First-principles data

monoclinic Ti$_3$WB$_4$ (#6)
functional: DFT (r2SCAN)
plasma energy ħω_p: 3.78 eV
root mean square (RMS) electron velocity on the Fermi surface: 3.80 ×10⁵ m/s
resistivity–mean free path product (ρλ): 14.2 ×10⁻¹⁶ Ω m²
ħω_p,min: 2.79 eV
maximum plasma frequency: 5.03 eV
figure of merit ρλ along the optimal transport axis: 8.34 ×10⁻¹⁶ Ω m²